Cs2MgHfO4 (I-4) by PBE0 → conventional cell volume (Z = 2) 326.6 Å³
Y3Sn2Ge2 (Cmcm) by PBEsol → unit-cell volume 664.6 Å³, number of formula units Z 4, volume per atom 23.74 Å³
TiCo7 (Fm-3m) by MEAM (force field) → unit cell volume (Z = 4) 366.9 Å³, volume per atom 11.47 Å³
BaCa2Ta2O8 (R3m) by r2SCAN → conventional cell volume (hexagonal axes, 39 atoms) 611.4 Å³
CoGe (cobalt monogermanide) (F-43m) by PBEsol → unit cell volume (Z = 4) 139.7 Å³
YBiN2 (R-3m) by r2SCAN+rVV10 → volume of the unit cell (hexagonal axes) 187.0 Å³, number of atoms in the cell 12, volume per atom 15.58 Å³
Ba3CaRuO6 (R-3c) by r2SCAN → unit cell volume (hexagonal axes, 66 atoms) 1069 Å³, volume per atom 16.19 Å³
TaMoSi (Cmcm) by r2SCAN → unit cell volume (Z = 4) 187.4 Å³, volume per atom 15.62 Å³
ScAlSn (Cmcm) by WC → volume of the unit cell (Z = 4) 249.0 Å³
cubic calcium titanium oxide by r2SCAN → volume of the unit cell (Z = 1) 57.44 Å³
As2OSe2 (C2/m) by HSE06+D3 → conventional cell volume (Z = 4) 421.9 Å³
Sr2ZnHg3Al4 (Amm2) by HSE06 → unit cell volume 459.5 Å³, number of formula units Z 2, volume per atom 22.98 Å³
cubic barium calcium tungstate by r2SCAN → volume of the unit cell (Z = 4) 593.6 Å³
Ba4Fe4O11 (P1) by r2SCAN+U → conventional cell volume (57 atoms) 795.1 Å³
B2 PdAl (Pm-3m) by PBEsol → conventional cell volume 28.21 Å³, number of atoms in the cell 2, volume per atom 14.10 Å³
Y2V2O7 (P-1) by r2SCAN+U → cell volume 319.9 Å³, number of atoms in the cell 22
MnGeO4 (P4/m) by r2SCAN → unit cell volume (Z = 8) 541.0 Å³
MnVSiO5 (Cc) by HSE06 → unit-cell volume 369.6 Å³, number of atoms in the cell 32
Nb4C3P (R-3m) by TM → volume of the conventional unit cell (hexagonal axes, 24 atoms) 295.7 Å³
SnSe2 (tin(IV) selenide) (R-3m) by rev-vdW-DF2 → volume of the unit cell (hexagonal axes) 248.1 Å³, number of atoms in the cell 9
Sn2GaO (R3m) by r2SCAN → unit cell volume (hexagonal axes) 251.5 Å³, number of atoms in the cell 12
Co2Ir (I4/mmm) by CHGNet 0.3.0 (machine-learned potential) → cell volume (Z = 2) 72.01 Å³
otavite (cadmium carbonate) (R-3c) by r2SCAN → unit-cell volume (hexagonal axes) 345.0 Å³, number of atoms in the cell 30
Sr2Zn2O2SeS (P3m1) by r2SCAN → unit cell volume 159.3 Å³, number of atoms in the cell 8
ordered LiMg0.5Cd0.5Sb (P-4m2) by PBEsol → unit cell volume 144.8 Å³, number of atoms in the cell 6
VSnSe4 (P-3m1) by PBE+D3(BJ) → conventional cell volume (Z = 1) 134.3 Å³, volume per atom 22.38 Å³
CoPdAu2In (P3m1) by HSE06 → unit-cell volume 92.50 Å³, number of formula units Z 1
CsAgBr3 (I4/mmm) by BEEF-vdW → unit cell volume (Z = 4) 729.6 Å³
rhombohedral Ba2BiTaO6 by r2SCAN → volume of the unit cell (hexagonal axes, 30 atoms) 473.4 Å³
BaCaPt (P4/nmm) by PBEsol → unit cell volume 179.5 Å³, number of atoms in the cell 6
C28H14Cl2N4 (P-1) by PET-MAD-S 1.6+D3(BJ) (machine-learned potential) (remark: doubtful: it relaxed to a cell whose proportions differ from the given one's by over 8%) → unit cell volume (48 atoms) 532.7 Å³
CrB-type niobium monoboride by r2SCAN0 → cell volume V 90.00 Å³, number of formula units Z 4